crystal, symmetry, case, theory, remark, result
Cs(NH₃)NH₂, #62, "Liᵢ, reservoirs: phases into which the host would decompose", r²SCAN with HSE06 band edges, -, formation energy for E_F in the middle of the band gap 0.36 eV
LuScO₃ (lutetium scandate), #11, -, DFT-PBEsol, -, total (electronic + ionic) dielectric constant 21.5
Rb₂MoCl₆, #166, -, r²SCAN+U+rVV10, -, principal EFG component V_zz at the Rb site 0.58 ×10²¹ V/m²; EFG asymmetry parameter η at the Rb site 0.00; magnitude of C_Q(Rb) 1.88 MHz; Rb NQR frequency ν_NQR (highest line) 0.942 MHz; principal EFG component V_zz at the Mo site 15.8 ×10²¹ V/m²; EFG asymmetry parameter η at the Mo site 0.00
AgInO₂ (011̄2)/SrS (100) interface, -, -, r²SCAN+rVV10, -, W_sep 0.746 J m-2; shortest interatomic distance across the interface 2.43 Å; interfacial dipole 0.762 eV
CoVTe₄, #10, -, r²SCAN+rVV10, -, maximum sphere-projected spin moment 1.70 Bohr magnetons
InMo₃F₁₂ (101̄4), #148, -, DFT (r2SCAN), -, specific surface energy 0.80 J m-2
amorphous La₀.₃₂Nb₀.₂₈Zr₀.₂₈Bi₀.₁₂O₁.₉₂, -, -, r²SCAN+rVV10, a learned potential made the glass, phonon heat capacity C_v(500 K) in the harmonic approximation 0.435 J g⁻¹ K⁻¹; phonon heat capacity C_v(600 K) in the harmonic approximation 0.447 J g⁻¹ K⁻¹
LaIrSiP (113), #129, P (out of LaP) termination above La (out of LaP) and Si, DFT (r2SCAN), -, perpendicular relaxation of the outermost phosphorus atoms away from the slab's central plane -0.02 Å
TaIrGe, F-43m, -, DFT (r2SCAN), -, mass per unit volume 13.82 g/cm3; E_hull (compound itself excluded from the hull) -190 meV/atom; cohesive energy E_c 7.02 eV atom⁻¹
CoN₂O₂I, #62, "neutral V_N (site 1 of 2), cell size N_atoms = 48", r²SCAN+rVV10, -, net spin magnetic moment per cell 3 Bohr magnetons; max. atomic spin moment m_s 1.992 Bohr magnetons
amorphous Ga1O1.29N0.14 on 4H-SiC, -, -, DFT (r2SCAN), a learned potential made the glass, density of the dielectric 5.039 g/cm3; ε_inf (insulator) 3.616
MgBeTe2, I-42d, -, DFT (r2SCAN), signs depend on the cell's orientation, d14 coefficient for second-harmonic generation 10.5 pm/V